CsNa₂Te₂ [P2₁/m]; r2SCAN+rVV10; real relative permittivity (n² − k²) at 633 nm: 4.6; imaginary part of the dielectric constant at a wavelength of 633 nm: 0.25
Tl₂AcS₈ [C2/m]; r2SCAN+rVV10; E_form: -0.64 eV per atom